Fe2Co in I4/mmm, pressurized to 16 GPa by DFT-r2SCAN => net spin moment 2.42 μ_B/atom
C31H26N2O4S2 in P1 by r2SCAN+rVV10 => shortest C–H distance 1.08 Å, shortest C–O distance 1.21 Å, NN C–C separation 1.35 Å, shortest C–N distance 1.39 Å, shortest C–S distance 1.74 Å